Experimentally, NbN (phase not stated) at ambient pressure has a standard entropy of 8.25 cal/(mol K) (298 K). PET-OMAD-S (machine-learned potential) gives WC-type NbN (space group P-6m2) (at 2.5 GPa) an entropy (298.15 K) of 30.38 J/(mol K).
r²SCAN+rVV10 predicts that AlAgTe2 (space group Pmn2_1, No. 31) has a lattice vibrational entropy at 50 K of 38.4 J/(mol K), a lattice vibrational entropy at 100 K of 78.8 J/(mol K), a lattice vibrational entropy at 200 K of 135.2 J/(mol K), a lattice vibrational entropy at 298 K of 172.0 J/(mol K), a lattice vibrational entropy at 600 K of 239.6 J/(mol K) and a lattice vibrational entropy at 1000 K of 290.0 J/(mol K).
PBEsol+DMFT predicts that SnAgPd2 (space group P4/mmm, No. 123) (keeping the Au2AgSn lattice) has a linear specific heat coefficient γ of 3.432 mJ/(mol K²).
PBEsol+DMFT gives Ag2PdY3 (space group P4/mmm, No. 123) a linear specific heat coefficient γ of 11.310 mJ/(mol K²).
r²SCAN gives Ru2BaO8 (space group C2/m, No. 12) a lattice vibrational entropy at 50 K of 57 J/(mol K), a lattice vibrational entropy at 100 K of 133 J/(mol K), a lattice vibrational entropy at 200 K of 246 J/(mol K), a lattice vibrational entropy at 298 K of 326 J/(mol K), a lattice vibrational entropy at 600 K of 490 J/(mol K) and a lattice vibrational entropy at 1000 K of 623 J/(mol K).
r²SCAN gives IrRuCoNb (space group Pmmm, No. 47) a convex hull distance ΔE_hull of 55 meV/atom, a crystal binding energy relative to isolated atoms of 6.45 eV atom⁻¹, a density of states at the Fermi level of 0.65 per eV per atom, a bare electronic specific heat coefficient γ of 6.12 mJ/(mol K²), a density ρ of 13.26 g/cm^3 and a spin-orbit-corrected formation energy per atom of -0.309 eV atom⁻¹.
r²SCAN gives ZnCu3Pt2 (space group Cmmm, No. 65) a convex hull distance ΔE_hull of 41 meV/atom, a crystal binding energy relative to isolated atoms of 4.36 eV atom⁻¹, a density of states at the Fermi level of 0.30 per eV per atom, a bare electronic specific heat coefficient γ of 4.26 mJ/(mol K²), a density ρ of 13.64 g/cm^3 and a spin-orbit-corrected formation energy per atom of -0.260 eV atom⁻¹.
r²SCAN gives BiPt9Hf2 (space group P4/mmm, No. 123) a convex hull distance ΔE_hull of 68 meV/atom, a crystal binding energy relative to isolated atoms of 6.27 eV atom⁻¹, a density of states at the Fermi level of 0.29 per eV per atom, a bare electronic specific heat coefficient γ of 8.3 mJ/(mol K²), a density ρ of 19.3 g/cm^3 and a spin-orbit-corrected formation energy per atom of -0.707 eV atom⁻¹.
r²SCAN gives V3Mo2Ru (space group Cmmm) a convex hull distance ΔE_hull of 3 meV/atom, a crystal binding energy relative to isolated atoms of 5.52 eV atom⁻¹, a density of states at the Fermi level of 0.55 per eV per atom, a bare electronic specific heat coefficient γ of 7.74 mJ/(mol K²) and a density ρ of 8.84 g/cm^3.
PBEsol+DMFT predicts that CuAg4CoW2 (space group P4/mmm, No. 123) has a linear specific heat coefficient γ of 20.456 mJ/(mol K²).
r²SCAN+U predicts that Sr3Mn2FeO9 (space group P-3m1) has a C_V,m at 50 K of 42 J/(mol K), a C_V,m at 100 K of 132 J/(mol K), a C_V,m at 200 K of 250 J/(mol K), a C_V,m at 298 K of 304 J/(mol K), a C_V,m at 600 K of 354 J/(mol K) and a C_V,m at 1000 K of 366 J/(mol K).
r²SCAN predicts that Pd4Nb5P4 (space group I4/m, No. 87) has a lattice vibrational entropy at 50 K of 29 J/(mol K), a lattice vibrational entropy at 100 K of 113 J/(mol K), a lattice vibrational entropy at 200 K of 266 J/(mol K), a lattice vibrational entropy at 298 K of 380 J/(mol K), a lattice vibrational entropy at 600 K of 594 J/(mol K) and a lattice vibrational entropy at 1000 K of 758 J/(mol K).